Computed values

Formula; Theory; W_ad (unrelaxed) [J/m^2]; Vertical separation d_z at the interface [angstrom]; Contact work function [eV]; ΔE_vac on adding the sheet [eV]
VSe₂/MoS₂ monolayer junction; r2SCAN+rVV10; 0.298; 3.40; 5.23; -0.0181